DFT results

Ac4La2O6Te3 (space group Fmmm) | r2SCAN+rVV10 | incompressibility 70 GPa
RuMnV6 (space group Amm2) | r2SCAN | net magnetization 0.010 T | spin polarization P at the Fermi energy -2 %
Ni4ErB (space group P6/mmm) | r2SCAN | CIELAB lightness 83 | colour parameter a* 0.00 | yellowness (b*) 3 | CIE 1976 a,b chroma 3
OsP4 (space group C2221) | r2SCAN | hole eff. mass (directional harmonic avg.) 0.368 mₑ
CaMgSe2 (space group Cmcm) | PBEsol | formation enthalpy -1.6 eV atom⁻¹
Cd4SnSe2Te3 (space group Cm), in the SnGe4Se2Te3 lattice | r2SCAN (remark: doubtful: the cells may differ in a second way, such as a distortion that only some of them made, so their differences needn't come from the stated change) | lowest zone-center optical phonon frequency (negative if imaginary) -27.88 cm^-1
AlBi7Ge8Te20 (space group P3m1) | r2SCAN+D4 | total magnetic moment per atom 0.0 μ_B/atom
MgNi2Cu (space group I4/mmm) | r2SCAN | unscreened intraband plasma energy 5.49 eV | minimum unscreened ħω_p over polarizations 5.32 eV | lowest plasmon energy 9.84 eV | −Re(ε)/Im(ε) at a wavelength of 633 nm 0.40 | solar absorptance at zero transmittance 37 % | T_vis of a 10 nm film 29 %
MnTi2Si2 (space group Immm) | r2SCAN | worst-axis resistivity scaling figure of merit ρ0 × λ 50.9 ×10⁻¹⁶ Ω m²
amorphous Fe0.72B0.15W0.13 | r2SCAN (remark: a learned potential made the glass; this method failed its lab check) | vibrational contribution to the thermal conductivity at 300 K 0.70 W m⁻¹ K⁻¹
Be2PN3 (space group Cmc21) | r2SCAN | shear modulus 195 GPa | Young's modulus (Y) 456 GPa | Poisson's ratio (μ) 0.17 | density 3.23 g/cc | bulk modulus (K) 231 GPa | Ranganathan–Ostoja-Starzewski anisotropy index 0.10
Ni5InSe (space group P4/mmm) | r2SCAN | DOS at EF 0.62 per eV per atom
Sb4S5Cl2 (space group Pnma) | r2SCAN+rVV10 | energy above the hull (EAH) 0.0 meV atom⁻¹ | cohesive energy Ec 3.17 eV atom⁻¹ | density 4.19 g/cc | E_form (SOC) -0.510 eV atom⁻¹
TiNb2RuN2 (space group Imm2) | LDA | density of states N(E) averaged over approximately EF ± 0.2 eV 0.489 states/eV per atom
HgZnS2 (space group I-42d) | r2SCAN | √⟨u²⟩ per Cartesian component for Hg at 0 K 0.045 angstrom | √⟨u²⟩ per Cartesian component for Zn at 0 K 0.049 angstrom | √⟨u²⟩ per Cartesian component for S at 0 K 0.051 angstrom
amorphous Si0.91B0.09O1.96 | r2SCAN (remark: a learned potential made the glass) | total dielectric constant (electronic + ionic) 3.747
GaIn2Mg6 (space group P-62m) | r2SCAN | stiffness matrix element C11 87.1 GPa | stiffness matrix element C12 31.9 GPa | stiffness matrix element C13 35.5 GPa | stiffness matrix element C33 55.8 GPa | stiffness matrix element C44 20.0 GPa
AuCuHf2 (space group P4mm) | r2SCAN | reflectance at a wavelength of 450 nm 53 % | reflectance at a wavelength of 550 nm 51 % | reflectance at a wavelength of 633 nm 50 % | reflectance at a wavelength of 650 nm 50 %
Al5CoSc3 (space group Amm2) | r2SCAN | Drude plasma frequency 2.54 eV | root mean square (RMS) electron velocity on the Fermi surface 3.05 ×10⁵ m/s | interconnect figure of merit ρλ 24.8 ×10⁻¹⁶ Ω m² | minimum unscreened plasma frequency 2.08 eV | ωp,max 3.24 eV | ρλ product along the best axis 16.4 ×10⁻¹⁶ Ω m²
OsCa3LiO6 (space group R-3c), (10-11) slab, outermost layer half a layer of LiCa, subsurface O, from the bulk band edges | r2SCAN | E_vac − E_VBM 4.0 eV
α-MoB, P = 10 GPa | HSE06 | calculated energy band gap 0.0 eV; vs expt.: MoB (α, I41/amd) at ambient pressure: band gap 0 eV (metallic, no gap)
Ni8ScY3 (space group R3m) | r2SCAN | worst-axis resistivity scaling figure of merit ρ0 × λ 22.4 ×10⁻¹⁶ Ω m²
amorphous Hf2Sc2O7 on monolayer WS2 | dielectric-dependent PBE0 (remark: a learned potential made the glass; this method failed its lab check) | calculated band gap of the dielectric 6.079 eV
Ag2B2TeS2Se (space group C2) | LDA+SOC | calculated energy band gap 1.0 eV